Calculated properties

[DFT-r2SCAN] As2 Sb1 Sn1 [R3m]: magnetic moment per formula unit = 0.00 μB
[r²SCAN+rVV10] I5 Li2 Rb3 [Imm2]: magnetic moment = 0.00 μB per formula unit
[revTPSS] Ti2WCo9 [R3m]: total magnetic moment = 0.00 μB per formula unit
[r²SCAN+U] CuMg4O5 [Pnnm]: total spin moment = 0.00 μB per formula unit